First-principles data

tetragonal Ta2CO in P4/mmm / DFT (PBEsol) / bulk modulus 303 GPa
monoclinic Cu2ZnSiTeS3 in Cm, negative charge carriers (e⁻) / HSE06+SOC / Seebeck coefficient at 300 K (doping 1e+18 per cm³) -320 μV/K / Seebeck coefficient at 300 K (doping 1e+19 per cm³) -148 μV/K / Seebeck coefficient at 300 K (doping 1e+20 per cm³) -67 μV/K
cubic Nb3Co in Fm-3m / r2SCAN meta-GGA / lowest optical phonon at the zone centre (negative if imaginary) 180.7 cm⁻¹
La5PtCu2 in I4/mcm / r2SCAN meta-GGA / plasma frequency 1.87 eV / rms Fermi velocity 2.24 ×10⁵ m/s / resistivity times mean free path 34.4 ×10⁻¹⁶ Ω m² / lowest plasma frequency 1.83 eV / highest plasma frequency 1.90 eV / resistivity times mean free path along best axis 33.7 ×10⁻¹⁶ Ω m²
inverse spinel NiFe2O4 in Imma / optB88-vdW (remark: in the model cell's axes, which needn't be the real crystal's) / elastic constant C11 263 GPa / elastic constant C12 122 GPa / elastic constant C13 136 GPa / elastic constant C33 248 GPa / elastic constant C44 65.8 GPa / elastic constant C66 51.9 GPa
orthorhombic K3InAs2 in Ibam / r2SCAN+rVV10 / nearest neighbours (In–As) 2.72 Å / nearest neighbours (K–As) 3.29 Å
rhombohedral K4AtO6 in R-3c / r2SCAN meta-GGA / states at the Fermi level 0.55 per eV per atom
Sc4PdPt5 in C2/m / r2SCAN meta-GGA / mean Bader basin volume (Sc) 10.3 Å³ / mean Bader basin volume (Pd) 17.8 Å³ / mean Bader basin volume (Pt) 23.5 Å³
6H-Ba3FeRu2O9 / r2SCAN+U / bulk modulus 131 GPa
amorphous Ge15Se50Te35 / r2SCAN+rVV10 (remark: a learned potential made the glass) / static dielectric constant 15.2
hexagonal RhZn2Al6 in P-62m / MACE-MPA-0 (machine-learned potential) / lowest optical phonon at the zone centre (negative if imaginary) 77.50 cm⁻¹
orthorhombic Ca2Zn5Sn in Cmcm / r2SCAN meta-GGA / energy of formation -0.36 eV per atom